Computed values

[r2SCAN with HSE06 band edges] MgGa2GeN4 (#121), vacancy on the germanium sublattice (remark: further charges may be stable): no. of unpaired electrons for defect charge -2 = 2, no. of unpaired electrons for defect charge -3 = 1
[DFT (r2SCAN)] Ag2Al intermetallic (#15), (1 0 0)-oriented surface, film 7.1 angstroms in thickness: density of states within about 0.2 eV of the Fermi energy = 0.254 states/eV per atom
[r2SCAN with HSE06 band edges] Ni3Au electrode on a-SiO2 (remark: a learned potential made the glass; doubtful): hole injection barrier = 4.706 eV
[r2SCAN+rVV10] KAg2SbS4 (#121): E_hull = 8 meV/atom, cohesive energy Ec = 3.27 eV/atom, crystal density = 4.26 g/cc, energy of formation including the spin-orbit interaction = -0.476 eV/atom
[DFT (r2SCAN)] RhPTe (#29): conduction-band density-of-states effective mass = 1.6 m₀, conduction-band effective DOS at 300 K = 5e+19 cm^-3, ΔE to next CB = 0.12 eV, valence-band hole effective mass = 0.36 m₀, hole DOS mass mdh = 0.96 m₀, 300 K effective density of valence-band states NV = 2.4e+19 cm^-3
[r2SCAN+rVV10] sodium holmium thulium selenide Na2HoTmSe4 (#10): energy separation between the two highest valence bands = 0.00 eV
[DFT (r2SCAN)] Zr4Os2In5 intermetallic (#55): elastic shear modulus = 53 GPa, elastic modulus (E) = 136 GPa
[r2SCAN+rVV10] gallium selenide Ga2Se3 (#178): conduction-band density-of-states effective mass = 0.18 m₀, conduction-band effective DOS at 300 K = 1.9e+18 cm^-3, ΔE to next CB = 0.10 eV, valence-band hole effective mass = 0.96 m₀, hole DOS mass mdh = 1.0 m₀, 300 K effective density of valence-band states NV = 2.5e+19 cm^-3